Computed values

DFT-r2SCAN gives β-CdTeO3 (Pnma, no. 62) a conventional cell volume (80 atoms) of 1210 Å³ and a volume per atom of 15.12 Å³. DFT (LDA) predicts that tetragonal CoRbSe2 (I-4m2, no. 119) has a volume of the unit cell of 186.6 Å³ and a number of formula units Z of 2. DFT-r2SCAN predicts that tetragonal ordered CdSe0.5Te0.5 (I-42d, no. 122) has a conventional cell volume of 511.0 Å³ and a number of atoms in the cell of 16. r2SCAN+D4 predicts that trigonal Bi2Se (P-3m1, no. 164) has a volume of the conventional unit cell of 288.4 Å³ and a number of formula units Z of 3.